crystal; space group; functional; MAE per unit volume K in r2SCAN with self-consistent spin-orbit coupling [MJ/m³]; self-consistent r2SCAN magnetic anisotropy energy per magnetic atom [meV]
orthorhombic B1 Co2 Fe1; Pnma, #62; r2SCAN with spin-orbit coupling, self-consistent; 0.59; 0.047